First-principles data

In3VSe4 (I-43m) / r2SCAN+SOC / unit cell volume (16 atoms): 451.7 Å³ / volume per atom: 28.23 Å³
Cs2PdH2 (Pnnm) / PET-OMat-S+D3(BJ) (machine-learned potential) / cell volume V: 318.1 Å³ / number of atoms in the cell: 10